Formula	Symmetry	Method	D<sub>calc</sub> [g/cm3]	E<sub>compound</sub> − E<sub>competing</sub> phases [meV/atom]	Cohesive energy E<sub>c</sub> [eV per atom]	D(E<sub>F</sub>) [per eV per atom]
CsNiCu5AlGe2	P3m1	DFT (r2SCAN)	6.46	98	3.72	0.30